Calculations on KCs2As (space group No. 194) (300 K) with r²SCAN+rVV10 yield a 3rd-order/2nd-order force ratio in percent for thermal displacements with classical statistics of 26, a percentage share of four-phonon interactions in the scattering of heat-conducting phonons of 16 and a percentage of lattice thermal conductivity from wave-like tunnelling of 18. Calculations on BaCaGe (space group P4/nmm) (at 600 K) with r2SCAN yield a 3rd-order/2nd-order force ratio in percent for thermal displacements with classical statistics of 25, a percentage share of four-phonon interactions in the scattering of heat-conducting phonons of 27 and a percentage of lattice thermal conductivity from wave-like tunnelling of 14. With r²SCAN+U, we obtain for VP2O7 (space group No. 4) (600 K) a 3rd-order/2nd-order force ratio in percent for thermal displacements with classical statistics of 19, a percentage share of four-phonon interactions in the scattering of heat-conducting phonons of 32 and a percentage of lattice thermal conductivity from wave-like tunnelling of 37. With r2SCAN, we obtain for CuCo3Sn2S8 (space group Imm2) (at 600 K) a 3rd-order/2nd-order force ratio in percent for thermal displacements with classical statistics of 24, a percentage share of four-phonon interactions in the scattering of heat-conducting phonons of 8 and a percentage of lattice thermal conductivity from wave-like tunnelling of 8. Calculations on In2CaP2 (space group No. 194) (600 K) with r2SCAN yield a 3rd-order/2nd-order force ratio in percent for thermal displacements with classical statistics of 27, a percentage share of four-phonon interactions in the scattering of heat-conducting phonons of 10 and a percentage of lattice thermal conductivity from wave-like tunnelling of 5. With r2SCAN, we obtain for K3Tm(PO4)2 (space group P21/m) (at 300 K) a 3rd-order/2nd-order force ratio in percent for thermal displacements with classical statistics of 14 and a percentage of lattice thermal conductivity from wave-like tunnelling of 24. Calculations on ScCoBa3O6 (space group No. 167) (300 K) with r²SCAN+U yield a 3rd-order/2nd-order force ratio in percent for thermal displacements with classical statistics of 14, a percentage share of four-phonon interactions in the scattering of heat-conducting phonons of 4 and a percentage of lattice thermal conductivity from wave-like tunnelling of 6. With r²SCAN+rVV10, we obtain for NbS2Cl2 (space group No. 12) (600 K) a 3rd-order/2nd-order force ratio in percent for thermal displacements with classical statistics of 21, a percentage share of four-phonon interactions in the scattering of heat-conducting phonons of 11 and a percentage of lattice thermal conductivity from wave-like tunnelling of 5. With r²SCAN+rVV10, we obtain for Cs2SeCl6 (space group Fm-3m) (at 300 K) a 3rd-order/2nd-order force ratio in percent for thermal displacements with classical statistics of 22, a percentage share of four-phonon interactions in the scattering of heat-conducting phonons of 17 and a percentage of lattice thermal conductivity from wave-like tunnelling of 12. With r2SCAN, we obtain for VBaTeO6 (space group No. 163) (600 K) a 3rd-order/2nd-order force ratio in percent for thermal displacements with classical statistics of 20, a percentage share of four-phonon interactions in the scattering of heat-conducting phonons of 11 and a percentage of lattice thermal conductivity from wave-like tunnelling of 23. Calculations on WLuO4 (space group No. 13) (600 K) with r²SCAN+U yield a 3rd-order/2nd-order force ratio in percent for thermal displacements with classical statistics of 20, a percentage share of four-phonon interactions in the scattering of heat-conducting phonons of 9 and a percentage of lattice thermal conductivity from wave-like tunnelling of 14. With r2SCAN, we obtain for CdBaAs2O7 (space group No. 2) (300 K) a 3rd-order/2nd-order force ratio in percent for thermal displacements with classical statistics of 16, a percentage share of four-phonon interactions in the scattering of heat-conducting phonons of 12 and a percentage of lattice thermal conductivity from wave-like tunnelling of 22. With r2SCAN, we obtain for Ga2S3 (space group No. 44) (300 K) a 3rd-order/2nd-order force ratio in percent for thermal displacements with classical statistics of 18, a percentage share of four-phonon interactions in the scattering of heat-conducting phonons of 12 and a percentage of lattice thermal conductivity from wave-like tunnelling of 1. Calculations on AlSiO3 (space group P-31m) (at 600 K) with r2SCAN yield a 3rd-order/2nd-order force ratio in percent for thermal displacements with classical statistics of 17, a percentage share of four-phonon interactions in the scattering of heat-conducting phonons of 4 and a percentage of lattice thermal conductivity from wave-like tunnelling of 3. With r²SCAN+U, we obtain for MnAs2O4 (space group No. 135) (600 K) a 3rd-order/2nd-order force ratio in percent for thermal displacements with classical statistics of 23, a percentage share of four-phonon interactions in the scattering of heat-conducting phonons of 28 and a percentage of lattice thermal conductivity from wave-like tunnelling of 27. Calculations on HgCdSe2 (space group Pmn21) (at 300 K) with r²SCAN+rVV10 yield a 3rd-order/2nd-order force ratio in percent for thermal displacements with classical statistics of 27, a percentage share of four-phonon interactions in the scattering of heat-conducting phonons of 44 and a percentage of lattice thermal conductivity from wave-like tunnelling of 17. Calculations on CaCl2O4 (space group No. 68) (300 K) with r²SCAN+rVV10 yield a 3rd-order/2nd-order force ratio in percent for thermal displacements with classical statistics of 19, a percentage share of four-phonon interactions in the scattering of heat-conducting phonons of 10 and a percentage of lattice thermal conductivity from wave-like tunnelling of 7. With r2SCAN, we obtain for Cr5ZnS8 (space group No. 119) (600 K) a 3rd-order/2nd-order force ratio in percent for thermal displacements with classical statistics of 23, a percentage share of four-phonon interactions in the scattering of heat-conducting phonons of 10 and a percentage of lattice thermal conductivity from wave-like tunnelling of 6. Calculations on γ0-MgLi2SiO4 (600 K) with r2SCAN yield a 3rd-order/2nd-order force ratio in percent for thermal displacements with classical statistics of 21, a percentage share of four-phonon interactions in the scattering of heat-conducting phonons of 10 and a percentage of lattice thermal conductivity from wave-like tunnelling of 19. Calculations on PdTb2BaO5 (space group No. 127) (600 K) with r2SCAN yield a 3rd-order/2nd-order force ratio in percent for thermal displacements with classical statistics of 21, a percentage share of four-phonon interactions in the scattering of heat-conducting phonons of 15 and a percentage of lattice thermal conductivity from wave-like tunnelling of 30. Calculations on ZrLa2SrO6 (space group No. 146) (600 K) with r2SCAN yield a 3rd-order/2nd-order force ratio in percent for thermal displacements with classical statistics of 22, a percentage share of four-phonon interactions in the scattering of heat-conducting phonons of 7 and a percentage of lattice thermal conductivity from wave-like tunnelling of 20. With r2SCAN, we obtain for Ca4SrP8 (space group No. 12) (600 K) a 3rd-order/2nd-order force ratio in percent for thermal displacements with classical statistics of 25, a percentage share of four-phonon interactions in the scattering of heat-conducting phonons of 12 and a percentage of lattice thermal conductivity from wave-like tunnelling of 12. Calculations on Ir3Ge7 (space group No. 229) (600 K) with r2SCAN yield a 3rd-order/2nd-order force ratio in percent for thermal displacements with classical statistics of 23, a percentage share of four-phonon interactions in the scattering of heat-conducting phonons of 6 and a percentage of lattice thermal conductivity from wave-like tunnelling of 10. Calculations on Mn2P2S7 (space group No. 5) (300 K) with r2SCAN yield a 3rd-order/2nd-order force ratio in percent for thermal displacements with classical statistics of 17, a percentage share of four-phonon interactions in the scattering of heat-conducting phonons of 15 and a percentage of lattice thermal conductivity from wave-like tunnelling of 5. With r²SCAN+U, we obtain for delafossite CrAgO2 (space group No. 166) (300 K) a 3rd-order/2nd-order force ratio in percent for thermal displacements with classical statistics of 15, a percentage share of four-phonon interactions in the scattering of heat-conducting phonons of 14 and a percentage of lattice thermal conductivity from wave-like tunnelling of 0.00. Calculations on CaSr2Te3 (space group No. 164) (300 K) with r²SCAN+rVV10 yield a 3rd-order/2nd-order force ratio in percent for thermal displacements with classical statistics of 20, a percentage share of four-phonon interactions in the scattering of heat-conducting phonons of 12 and a percentage of lattice thermal conductivity from wave-like tunnelling of 2. Calculations on BaYCuCoO5 (space group P4mm) (at 600 K) with r²SCAN+U yield a 3rd-order/2nd-order force ratio in percent for thermal displacements with classical statistics of 28, a percentage share of four-phonon interactions in the scattering of heat-conducting phonons of 12 and a percentage of lattice thermal conductivity from wave-like tunnelling of 18. With r2SCAN, we obtain for Y2CS (space group No. 166) (300 K) a 3rd-order/2nd-order force ratio in percent for thermal displacements with classical statistics of 13, a percentage share of four-phonon interactions in the scattering of heat-conducting phonons of 6 and a percentage of lattice thermal conductivity from wave-like tunnelling of 1. Calculations on K4GeO4 (space group No. 2) (300 K) with r2SCAN yield a 3rd-order/2nd-order force ratio in percent for thermal displacements with classical statistics of 20, a percentage share of four-phonon interactions in the scattering of heat-conducting phonons of 17 and a percentage of lattice thermal conductivity from wave-like tunnelling of 38. Calculations on As2Se3 (space group P-1) (at 300 K) with r²SCAN+rVV10 yield a 3rd-order/2nd-order force ratio in percent for thermal displacements with classical statistics of 17, a percentage share of four-phonon interactions in the scattering of heat-conducting phonons of 13 and a percentage of lattice thermal conductivity from wave-like tunnelling of 13. With r²SCAN+U, we obtain for SrCo3(P2O7)2 (space group P21/c) (at 600 K) a 3rd-order/2nd-order force ratio in percent for thermal displacements with classical statistics of 19, a percentage share of four-phonon interactions in the scattering of heat-conducting phonons of 12 and a percentage of lattice thermal conductivity from wave-like tunnelling of 36. Calculations on ZrSe2 (space group R-3m) (at 300 K) with r²SCAN+rVV10 yield a 3rd-order/2nd-order force ratio in percent for thermal displacements with classical statistics of 18, a percentage share of four-phonon interactions in the scattering of heat-conducting phonons of 9 and a percentage of lattice thermal conductivity from wave-like tunnelling of 1.